Calculated properties

- orthorhombic AgScHfS4 [#74], p-type carriers: HSE06 + SOC highest power factor over relaxation time (300 K) 11 ×10¹⁰ W/(m K² s), highest power factor over relaxation time (600 K) 33 ×10¹⁰ W/(m K² s), highest power factor over relaxation time (900 K) 56 ×10¹⁰ W/(m K² s)